| Crystal | Space group | Functional | net magnetization [Bohr magnetons per atom] |
|---|---|---|---|
| KFeSe2 | C2/c, No. 15 | TASK | 0.00 |